Computed values

Within r2SCAN meta-GGA, the (103) orthorhombic LaPtGe2 surface (space group Immm) is found to have a γ_surf of 1.01 J m-2.